Computed values

According to r2SCAN+SOC, La2Zn5Al3 (P-4m2) has a unit cell volume of 199.0 Å³ and a number of atoms in the cell of 10.

According to r²SCAN, Cs₂TiO₂S (Cmcm) has a unit-cell volume of 557.5 Å³, a number of formula units Z of 4 and a volume per atom of 23.23 Å³.

According to HSE06, B19 VPt has a unit cell volume of 55.26 Å³ and a number of formula units Z of 2.

According to r²SCAN, ScInAu₂O₆ (P2/m) has a unit-cell volume of 130.9 Å³ and a number of atoms in the cell of 10.

According to r²SCAN, Sc4MgB4ON2 (P3m1) has a volume of the conventional unit cell (Z = 2) of 259.7 Å³ and a volume per atom of 10.82 Å³.

At the r2SCAN+rVV10 level, Rb₃U₃ZrS₈ (R3̄m) shows a volume of the conventional unit cell (hexagonal axes, 45 atoms) of 1290 Å³.

According to PBEsol, AlSb (Immm) has a unit cell volume of 93.29 Å³ and a number of formula units Z of 2.

According to r2SCAN+rVV10, Ag₂BiGeS₄ (Pmn2₁) has a unit cell volume of 370.9 Å³ and a number of formula units Z of 2.

According to r²SCAN, YAg2In2 (I4/mmm) has a unit cell volume (10 atoms) of 229.5 Å³.

According to LDA, Ca₂SF₂ (P3̄m1) has a cell volume V of 80.70 Å³ and a number of atoms in the cell of 5.

According to PBEsol, Sc₂SbAs (R3̄m) has a volume of the conventional unit cell (hexagonal axes) of 264.9 Å³ and a number of atoms in the cell of 12.

At the PBE level, TaNbMoC₂ (R3m) shows a unit cell volume (hexagonal axes, Z = 3) of 187.8 Å³ and a volume per atom of 12.52 Å³.